Simulation summary

## Na2SnGeCl6 (R3)
PBEsol results
cell volume (hexagonal axes, 30 atoms): 829.4 Å³
volume per atom: 27.65 Å³

## Ca5AgSn4 (P4/mmm)
r2SCAN results
unit-cell volume: 272.7 Å³
number of atoms in the cell: 10
volume per atom: 27.27 Å³